Calculated properties

When double perovskite Ba2CoWO6 is calculated with HSE06+D3 (remark: in its own antiferromagnetic order), the total magnetic moment is 0.00 μB per formula unit. When RuSi (P-6m2) is calculated with r2SCAN meta-GGA, the total magnetic moment is 0.00 μB per formula unit. When Hf2PbB3 (P-3m1) is calculated with r2SCAN meta-GGA, the total magnetic moment is 0.00 μB per formula unit. We ran vdW-DF2 on Fe6CoPd2Ni3 (P4mm, #99) (remark: another spin order may be lower) and found that its total magnetic moment is 19.44 μB per formula unit.